Computed values

| Formula | Symmetry | Functional | Remark | Result |
|---|---|---|---|---|
| Pd3Zn3Al | R-3m | DFT (r2SCAN) | metallic, and in good metals electrons carry most of the heat | bulk over shear modulus 3.45; longitudinal sound speed 4.75 km/s; transverse sound speed 2.17 km/s; mean sound speed 2.45 km/s; Debye temperature 293 K; minimum lattice thermal conductivity 0.82 W/(m K) |
| La₃O₃(PO₄) | No. 12 | DFT (r2SCAN) | - | energy above hull 0.0 meV/atom; cohesive energy 6.69 eV/atom; density 5.26 g/cm³ |